Computed values

| Crystal | Symmetry | System | experimental value | Functional | Remark | Result |
|---|---|---|---|---|---|---|
| ordered Hf<sub>0.5</sub>Ti<sub>0.5</sub>O<sub>2</sub> | No. 109 | free carriers (electrons) | - | HSE06 with spin–orbit coupling | - | Seebeck coefficient S at room temperature and doping concentration 1e+18 cm⁻³ -764 μV K⁻¹; Seebeck coefficient S at room temperature and doping concentration 1e+19 cm⁻³ -566 μV K⁻¹; Seebeck coefficient S at room temperature and doping concentration 1e+20 cm⁻³ -369 μV K⁻¹; Seebeck coefficient S at room temperature and doping concentration 1e+21 cm⁻³ -184 μV K⁻¹ |
| DyPSe3S | P-1 | Pm on Dy's site, in the growth that favours it most | - | r2SCAN+rVV10 with HSE06 band edges | - | formation energy for E<sub>F</sub> in the middle of the band gap -0.04 eV |
| Zr<sub>3</sub>Au deposited on AlN (0001) | - | - | - | r2SCAN | - | interfacial energy 1.59 J/m2 |
| LaCu4Zn2 | I4/mmm | - | - | r2SCAN | - | mean atoms-in-molecules (AIM) basin volume for La 19.9 Å3; mean atoms-in-molecules (AIM) basin volume for Cu 14.8 Å3; mean atoms-in-molecules (AIM) basin volume for Zn 14.1 Å3 |
| GaP | - | N at the P position paired with N at the P position | - | HSE06 | - | E<sub>b</sub> for (N<sub>P</sub>-N<sub>P</sub>) (q = 0) from N<sub>P</sub> (q = 0) + N<sub>P</sub> (q = 0) (energy released on pairing) -0.17 eV; E<sub>b</sub> for (N<sub>P</sub>-N<sub>P</sub>) (q = -1) from N<sub>P</sub> (q = 0) + N<sub>P</sub> (q = 0) + e⁻ (energy released on pairing) -0.05 eV |
| NiPdV<sub>2</sub>O<sub>8</sub> | No. 164 | - | - | r2SCAN+U | - | electron effective mass in the ab plane 5.2 m₀; electron m* (∥ c) 9.5 m₀ |
| SiI<sub>4</sub> | No. 205 | - | formation enthalpy -189.5 kJ/mol (298 K) | HSE06 | - | ΔH<sub>f</sub> -0.46 eV/atom |
| BaAu<sub>2</sub>In<sub>3</sub> | No. 12 | - | - | r2SCAN | - | maximum ρλ over the transport axes 45.7 ×10⁻¹⁶ Ω m² |
| Ni<sub>3</sub>Sn | No. 225 | - | Ni3Sn (MgCd3 type, P63/mmc): formation enthalpy -24.6 kcal/mol (298 K) | HSE06 | doubtful: it includes the strain energy of another functional's geometry | ΔH<sub>f</sub> -0.16 eV/atom |
| FeSeS | No. 31 | 600 K | - | r2SCAN | - | lattice thermal conductivity along the a axis 15 W m-1 K-1; lattice thermal conductivity along the b axis 11 W m-1 K-1; κ<sub>L</sub>,c 11 W m-1 K-1 |
| AlBiO4 | P3121 | - | - | r2SCAN | - | mean atomic volume 15.4 Å3/atom |
| PtSiS | No. 198 | - | - | optB86b-vdW | - | ΔH<sub>f</sub> -0.74 eV/atom |
| La6As3P | Cm | +1.5% uniaxial strain along [100], other dimensions held | - | HISS | - | N(E) within ~0.2 eV of E<sub>F</sub> 0.435 states/eV per atom; elastic strain energy 1.677 meV per atom; uniaxial stress (tension positive) 1.034 GPa |
| Cu<sub>2</sub>CdSnTe<sub>3</sub>Se | No. 8 | - | - | HSE06 | - | computed E<sub>g</sub> (direct) 0.65 eV; computed energy gap including spin-orbit interaction 0.49 eV |
| SrMg2Sn2 | P21/m | - | - | r2SCAN | - | minimum Mg–Sn interatomic distance 2.75 Å; minimum Sr–Sn interatomic distance 3.63 Å |
| Sr2Pd2Si | Fdd2 | - | - | r2SCAN | - | elastic stiffness C44 23.0 GPa; elastic stiffness C55 26.0 GPa; elastic stiffness C66 35.5 GPa |
| NaSrBr<sub>3</sub> | No. 161 | - | - | r2SCAN | - | computed E<sub>g</sub> (direct) 5.20 eV |
| CaTi<sub>2</sub>O<sub>5</sub> | No. 55 | Al at the Ti position, crystallographic site 4e, x/a = 0, y/b = 0, z/c = 0.24 | - | HSE06 | further charges may be stable | (+/0) CTL above the VBM 0.25 eV; (+/0) CTL below the CBM 4.04 eV; (0/-) CTL above the VBM 0.98 eV; (0/-) CTL below the CBM 3.31 eV |
| CsMn<sub>2</sub>PdBr<sub>8</sub> | No. 2 | - | - | r2SCAN+U+rVV10 | - | E<sub>hull</sub> 88 meV per atom; volumetric mass density 4.57 g/cm^3 |
| Cs2Hg3I8·H2O | Cm | - | - | r2SCAN+rVV10 | - | number of 1s electrons per hydrogen atom in filled states 0.4; centre of gravity of the occupied H 1s states with respect to the top of the valence band -7.52 eV; number of 5p electrons per iodine atom in filled states 5.5; centre of gravity of the occupied I 5p states with respect to the top of the valence band -1.27 eV |
| C<sub>12</sub>H<sub>18</sub>F<sub>4</sub>O<sub>6</sub> | No. 18 | - | - | r2SCAN+rVV10 | - | average QTAIM charge of C 0.65 e; average QTAIM charge of H 0.11 e; average QTAIM charge of O -1.19 e; average QTAIM charge of F -0.68 e |
| ordered In<sub>0.5</sub>Ga<sub>0.5</sub>CrO<sub>3</sub> | No. 146 | - | - | r2SCAN with spin–orbit coupling | - | spin contribution to the magnetization 0.67 T |
| AgGeSiTe4 | C2/m | - | - | r2SCAN+rVV10 | - | ΔH<sub>f</sub> -0.04 eV/atom |
| MgHf<sub>2</sub>Mo | No. 123 | - | - | r2SCAN | - | ΔH<sub>f</sub> -0.01 eV/atom |